Within r²SCAN, TaCuGa2 (P4/mmm) is found to have a ΔHf of -0.20 eV/atom.
Within r²SCAN, MnCo5Ga2 (P4/mmm) is found to have a ΔHf of -0.19 eV/atom.
BiAuOTe (P4/nmm) was studied in r²SCAN, where its ΔHf equals -0.52 eV/atom.
Within r²SCAN, Ca3Mg2Zn9 (Immm) is found to have a ΔHf of -0.26 eV/atom.
Within r²SCAN+rVV10, SrMgCl4 (I41/a) is found to have a ΔHf of -2.55 eV/atom.
Ti4CoNi (P4/mmm) was studied in r²SCAN, where its ΔHf equals -0.27 eV/atom.
Ag2CdSnBr6 (R3) was studied in r²SCAN+rVV10, where its ΔHf equals -0.70 eV/atom.
Within HSE06+D3, ordered Hg0.8Cd0.2S (R3m) is found to have a ΔHf of -0.34 eV/atom.
FrRuCl6 (R-3m) was studied in r²SCAN+rVV10, where its ΔHf equals -1.16 eV/atom.
Within r²SCAN+rVV10, TiWS4 (Cm) (non-spin-polarized) is found to have a ΔHf of -1.15 eV/atom.
MgPt2In (Cmcm) was studied in r²SCAN+D3(BJ)+SOC, where its ΔHf equals -0.71 eV/atom.
Within r²SCAN, RbNdP4O12 (C2/c) is found to have a ΔHf of -2.66 eV/atom.
As measured, SiO2 (C2/c) has a formation enthalpy of -906 kJ/mol (coesite). Within DFT-LDA, coesite (silica) (C2/c) (remark: doubtful: it includes the strain energy of another functional's geometry) is found to have a ΔHf of -3.07 eV/atom.
Within r²SCAN+U, PbFe2V2O8F2 (C2/m) is found to have a ΔHf of -2.15 eV/atom.
Within r²SCAN+rVV10, AgBiGeTe3 (P21/m) is found to have a ΔHf of -0.07 eV/atom.
Within rVV10, LuSBr (Pmmn) is found to have a ΔHf of -2.16 eV/atom.
Sr3Cu6P5 (Pmmn) was studied in r²SCAN, where its ΔHf equals -0.63 eV/atom.
Mo3S5Se (P3m1) was studied in DFT-LDA, where its ΔHf equals -1.04 eV/atom.
Pd2V3TeS6 (P-62m) was studied in r²SCAN, where its ΔHf equals -0.83 eV/atom.
Within r²SCAN, Ca2Pt3Ga4Sn (P-4m2) is found to have a ΔHf of -0.80 eV/atom.
La2IrCuC (P4/mmm) was studied in SevenNet-0 (machine-learned potential), where its ΔHf equals -0.32 eV/atom.
Within HSE06, corrected for spin-orbit coupling, β-pyrochlore KOs2O6 is found to have a ΔHf of -1.09 eV/atom.
Within r²SCAN, MgPd4Zn5 (P4/mmm) is found to have a ΔHf of -0.48 eV/atom.
LiMgInBr6 (P-31c) was studied in r²SCAN+rVV10, where its ΔHf equals -1.38 eV/atom.
Within r²SCAN, ordered Ta0.75Nb0.25N (Imm2) is found to have a ΔHf of -1.36 eV/atom.
Zr4GaPN2 (P-6m2) was studied in r²SCAN, where its ΔHf equals -1.45 eV/atom.
Within r²SCAN, CsKTlGaPb2 (Pm) (m/n superlattice, m = 2, n = 2) is found to have a ΔHf of -0.22 eV/atom.
C16H12O10 (P-1) was studied in r²SCAN+rVV10, where its ΔHf equals -0.56 eV/atom.
LaCmS3 (Pnma) was studied in r²SCAN, where its ΔHf equals -2.40 eV/atom.
Within r²SCAN, ScRhIrSn (I-4m2) is found to have a ΔHf of -0.85 eV/atom.
Within r²SCAN, Y4C2SeS (P-6m2) is found to have a ΔHf of -1.45 eV/atom.
Within r²SCAN, In3Ga5Sb5As3 (Pmm2) is found to have a ΔHf of -0.27 eV/atom.